1. SeZn, Mo(Zn) center: r2SCAN with HSE06 band edges (2+/+) double donor level above the valence band 0.90 eV, (2+/+) double donor level below the conduction band 1.51 eV, (+/0) donor level above the valence band 1.93 eV, (+/0) donor level below the conduction band 0.49 eV
2. HfO2 (space group Pca21), F on O's site next to a vacancy of Hf: PBE0 (remark: F_O–v_Hf(+1) can rearrange into a lower defect; the host may rearrange around F_O–v_Hf(+1); the host may rearrange around F_O–v_Hf(0); F_O–v_Hf can rearrange into a lower defect) (+/0) donor level above the valence band 1.54 eV
3. Ge2K2O7Zr (space group C2/c, monoclinic), V(O) center, on the 4e position, fractional coordinates 0, 0.14, 0.25: DD-RSH-CAM (2+/0) transition level above the valence band 4.27 eV, (2+/0) transition level below the conduction band 3.69 eV
4. AsCaFMgO4 (space group C2/c, monoclinic), Mo(As) center: r2SCAN with HSE06 band edges (+/0) donor level above the valence band 4.55 eV, (+/0) donor level below the conduction band 1.77 eV